| Formula | Symmetry | Functional | Unit cell volume (10 atoms) [Å³] | Volume per atom [Å³] |
|---|---|---|---|---|
| Sr2ZrSnO6 | P4/mmm | MACE-MPA-0 (machine-learned potential) | 143.1 | 14.31 |